First-principles data

Within r²SCAN+rVV10, K<sub>2</sub>SnBr<sub>6</sub> (R-3) is found to have a net magnetic moment of 0.00 μB per formula unit. Within r²SCAN, BeB<sub>31</sub>ON<sub>31</sub> (R3m) is found to have a total magnetic moment per formula unit of 0.00 μB. LiPbV<sub>2</sub>F<sub>9</sub> (C2/c) was studied in PBE+U, where its total spin moment equals 0.00 μB per formula unit. Within r²SCAN, TiSe (Pnma) is found to have a total spin moment of 0.00 μB per formula unit. Nd<sub>2</sub>W<sub>2</sub>O<sub>9</sub> (P-1) was studied in r²SCAN (remark: another spin order may be lower), where its total magnetic moment per formula unit equals 6.00 μB. Within r²SCAN, BaNiP<sub>2</sub> (Cmcm) is found to have a magnetic moment per formula unit of 0.00 μB. SrMg<sub>2</sub>Zn<sub>2</sub> (I4/mmm) was studied in PBEsol, where its magnetic moment equals 0.00 μB per formula unit. Within vdW-DF3-opt2, La5N4Cl (C2/m) is found to have a magnetic moment per formula unit of 0.00 μB. B2 GdAg was studied in WC (remark: other calculations of this phase find no net moment), where its total magnetic moment equals 7.19 μB per formula unit. Lu8Bi7TeO32 (C2) was studied in HSE06, where its net moment per formula unit equals 0.00 μB. Mo<sub>7</sub>C<sub>6</sub> (Imm2) was studied in PBEsol, where its magnetic moment equals 0.00 μB per formula unit. Sr<sub>4</sub>Ni<sub>2</sub>Cr<sub>2</sub>O<sub>11</sub> (C2/m) was studied in r²SCAN, where its magnetic moment per formula unit equals 0.00 μB. Cs3TiS4 (Pmm2) was studied in PBEsol, where its magnetic moment per formula unit equals 0.00 μB. Ti<sub>2</sub>V (Cmmm) was studied in r²SCAN, where its net moment equals 0.00 μB/formula unit. Sc<sub>4</sub>Zr<sub>3</sub>O<sub>12</sub> (P-1) was studied in r²SCAN, where its magnetic moment per formula unit equals 0.00 μB. Co3Ge2 (R-3m) was studied in optB88-vdW (remark: other calculations of this phase find no net moment), where its net moment equals 1.11 μB/formula unit.